cubic YCu4In (space group F-43m) was studied in LDA, where its volume of the conventional unit cell equals 350.4 Å³ and its number of atoms in the cell equals 24.
Within r²SCAN, HfZrAg (space group I4mm) is found to have a volume of the conventional unit cell (6 atoms) of 124.9 Å³.
Rb2O (space group R-3m) was studied in vdW-DF3-opt2, where its volume of the conventional unit cell (hexagonal axes, 18 atoms) equals 506.0 Å³.
hexagonal LaPd2Ga (space group P6_3/mmc) was studied in HSEsol, where its volume of the conventional unit cell (8 atoms) equals 159.8 Å³.
Within r2SCAN+rVV10, hexagonal Sc2BeSi3 (space group P6/mmm) is found to have a volume of the conventional unit cell (Z = 2) of 187.1 Å³.
Within PBEsol+D3(BJ), trigonal TeAsBr (space group P3m1) is found to have a volume of the conventional unit cell (3 atoms) of 78.47 Å³ and a volume per atom of 26.16 Å³.
Within rVV10, rhombohedral CdAsSe3 (space group R-3) is found to have a volume of the conventional unit cell (hexagonal axes, Z = 6) of 797.4 Å³.
Within r2SCAN+SOC, cubic TiHfNbIr (space group F-43m) is found to have a volume of the conventional unit cell (Z = 4) of 268.7 Å³ and a volume per atom of 16.79 Å³.
cubic lead(II) zirconate (space group Pm-3m) was studied in SCAN, where its volume of the conventional unit cell equals 71.35 Å³ and its number of formula units Z equals 1.
tetragonal LiBaAuBiP (space group P4/nmm) was studied in r²SCAN, where its volume of the conventional unit cell equals 246.9 Å³ and its number of atoms in the cell equals 10.
Within GGA-PBEsol, NbMo2N3 (space group P-3m1) is found to have a volume of the conventional unit cell (Z = 2) of 120.3 Å³.
triclinic Ge5SeS5 (space group P1) was studied in PET-OMat-S (machine-learned potential), where its volume of the conventional unit cell (11 atoms) equals 234.2 Å³.
Within AM05, tetragonal Ca4SbAs (space group P4/mmm) is found to have a volume of the conventional unit cell of 176.5 Å³, a number of formula units Z of 1 and a volume per atom of 29.42 Å³.
trigonal HgZn5S3Se3 (space group P3m1) was studied in PET-OMat-S (machine-learned potential), where its volume of the conventional unit cell (Z = 1) equals 275.6 Å³.
cubic cesium silicofluoride (space group Fm-3m) was studied in GGA-PBE, where its volume of the conventional unit cell (36 atoms) equals 751.5 Å³.
Within PET-OMat-S (machine-learned potential), tetragonal Mg5La4Y (space group P4/mmm) is found to have a volume of the conventional unit cell of 304.2 Å³ and a number of atoms in the cell of 10.